Computed values

La3SnTe2 (Immm) | r²SCAN+rVV10 | single-crystal elastic constant C11: 95.3 GPa | single-crystal elastic constant C12: 13.2 GPa | single-crystal elastic constant C13: 58.7 GPa | single-crystal elastic constant C22: 147 GPa | single-crystal elastic constant C23: 12.9 GPa | single-crystal elastic constant C33: 91.4 GPa
Y6SiP2S3 (C2/m) | r2SCAN | single-crystal elastic constant C11: 193 GPa | single-crystal elastic constant C12: 32.5 GPa | single-crystal elastic constant C13: 33.7 GPa | single-crystal elastic constant C22: 164 GPa | single-crystal elastic constant C23: 68.5 GPa | single-crystal elastic constant C33: 159 GPa
C8H10Cu2F4N4O2 (P21/c) | r²SCAN+rVV10 | single-crystal elastic constant C46: -3.3 GPa
Ca2Ga2Si (C2/m) | r2SCAN | single-crystal elastic constant C44: 52.0 GPa | single-crystal elastic constant C55: 49.4 GPa | single-crystal elastic constant C66: 37.0 GPa | single-crystal elastic constant C15: -6.9 GPa | single-crystal elastic constant C25: 0.3 GPa | single-crystal elastic constant C35: -22.0 GPa
C22H18N4O4 (P-1) | r²SCAN+rVV10 | single-crystal elastic constant C24: 0.3 GPa | single-crystal elastic constant C25: 0.3 GPa | single-crystal elastic constant C26: 4.9 GPa | single-crystal elastic constant C34: 2.3 GPa | single-crystal elastic constant C35: -3.7 GPa | single-crystal elastic constant C36: 4.2 GPa
NH4FeBP2O8(OH) (P21/c) | r²SCAN+U | single-crystal elastic constant C44: 25.4 GPa | single-crystal elastic constant C55: 25.2 GPa | single-crystal elastic constant C66: 46.2 GPa | single-crystal elastic constant C15: 22.5 GPa | single-crystal elastic constant C25: 15.3 GPa | single-crystal elastic constant C35: 19.9 GPa
Ba2In2O5 (P4/mmm) | r2SCAN | single-crystal elastic constant C11: 169 GPa | single-crystal elastic constant C12: 148 GPa | single-crystal elastic constant C13: 59.3 GPa | single-crystal elastic constant C33: 140 GPa | single-crystal elastic constant C44: 41.7 GPa | single-crystal elastic constant C66: 80.1 GPa
AgGeO3 (Pmma) | r²SCAN+rVV10 | single-crystal elastic constant C11: 93.9 GPa | single-crystal elastic constant C12: 47.1 GPa | single-crystal elastic constant C13: 39.9 GPa | single-crystal elastic constant C22: 236 GPa | single-crystal elastic constant C23: 51.4 GPa | single-crystal elastic constant C33: 33.1 GPa
La4PdS7 (C2/m) | r2SCAN | single-crystal elastic constant C44: 38.9 GPa | single-crystal elastic constant C55: 22.9 GPa | single-crystal elastic constant C66: 20.7 GPa | single-crystal elastic constant C15: 21.8 GPa | single-crystal elastic constant C25: -5.9 GPa | single-crystal elastic constant C35: -7.2 GPa
Be2PN3 (Cmc21) | r2SCAN | single-crystal elastic constant C11: 507 GPa | single-crystal elastic constant C12: 104 GPa | single-crystal elastic constant C13: 69.2 GPa | single-crystal elastic constant C22: 502 GPa | single-crystal elastic constant C23: 72.4 GPa | single-crystal elastic constant C33: 587 GPa
Ca3Pd2Pt7 (R-3m) | r2SCAN | single-crystal elastic constant C11: 257 GPa | single-crystal elastic constant C12: 114 GPa | single-crystal elastic constant C13: 98.1 GPa | single-crystal elastic constant C33: 272 GPa | single-crystal elastic constant C44: 50.1 GPa | single-crystal elastic constant C14: 9.3 GPa
Sr2BiSb2 (Immm) | r²SCAN+rVV10 | single-crystal elastic constant C44: 14.2 GPa | single-crystal elastic constant C55: 30.3 GPa | single-crystal elastic constant C66: 17.4 GPa
HfTeS4 (P2/m) | r²SCAN+rVV10 | single-crystal elastic constant C44: 9.1 GPa | single-crystal elastic constant C55: 10.8 GPa | single-crystal elastic constant C66: 51.4 GPa | single-crystal elastic constant C15: 4.4 GPa | single-crystal elastic constant C25: -4.4 GPa | single-crystal elastic constant C35: -0.2 GPa
Rb2KHoF6 (P21/c) | r2SCAN | single-crystal elastic constant C44: 13.4 GPa | single-crystal elastic constant C55: 11.2 GPa | single-crystal elastic constant C66: 17.1 GPa | single-crystal elastic constant C15: 0.6 GPa | single-crystal elastic constant C25: -2.3 GPa | single-crystal elastic constant C35: 3.5 GPa
Sr2ZnHfS5 (Cmc21) | r2SCAN | single-crystal elastic constant C11: 130 GPa | single-crystal elastic constant C12: 28.7 GPa | single-crystal elastic constant C13: 28.9 GPa | single-crystal elastic constant C22: 80.1 GPa | single-crystal elastic constant C23: 40.9 GPa | single-crystal elastic constant C33: 70.1 GPa
ZrRuPdAl (F-43m) | r2SCAN (remark: elastically unstable) | single-crystal elastic constant C11: 160 GPa | single-crystal elastic constant C12: 196 GPa | single-crystal elastic constant C44: 75.3 GPa